DFT results

r2SCAN predicts that LaMnAl3 (space group Pm-3m) has an E_above_hull of 147 meV/atom, a cohesive energy E_c of 3.89 eV atom⁻¹, a density of states at the Fermi energy of 0.27 per eV per atom, a bare electronic specific heat coefficient γ of 3.15 mJ/(mol K²) and a ρ of 4.51 g cm⁻³.
r2SCAN predicts that La3Al2 (space group Immm) has an E_above_hull of 10 meV/atom, a cohesive energy E_c of 4.17 eV atom⁻¹, a density of states at the Fermi energy of 0.62 per eV per atom, a bare electronic specific heat coefficient γ of 7.35 mJ/(mol K²) and a ρ of 5.34 g cm⁻³.